Computed values

| crystal | space group | theory | remark | energy of mixing from ZrAgAl and ZrAgGa in the P-6m2 structure [meV/atom] |
|---|---|---|---|---|
| Zr2Ag2AlGa | P-6m2 | HSE12s | doubtful: the cell and its end members may not have kept one structure | 0.257 |